Task: estimate the PBEsol result for ZrPdSn (Pnma).
Answer: unit cell volume 230.5 Å³ and number of atoms in the cell 12

Q: What does r2SCAN give for Hf3GaC2 (P6_3/mmc)?
A: The cell volume (Z = 2) is 180.0 Å³ and the volume per atom is 15.00 Å³.

Task: estimate the r2SCAN result for CaZnIn5 (P4/mmm).
Answer: unit cell volume 174.8 Å³ and number of formula units Z 1

Q: What does PBE+D4 give for InBP2 (P-4m2)?
A: The unit-cell volume (Z = 1) is 70.02 Å³.

Q: What does PBE give for AlV3 (Fm-3m)?
A: The unit-cell volume is 222.7 Å³ and the number of atoms in the cell is 16.

Q: What does r2SCAN give for Pd6Au5In (P2/m)?
A: The conventional cell volume is 196.4 Å³ and the number of formula units Z is 1.

Task: estimate the PET-OMat-S (machine-learned potential) result for CsDyS2 (P63/mmc).
Answer: cell volume V 234.5 Å³ and number of atoms in the cell 8

Task: estimate the LDA result for CO2 (carbon dioxide) (R-3c).
Answer: unit cell volume (hexagonal axes, 72 atoms) 889.2 Å³ and volume per atom 12.35 Å³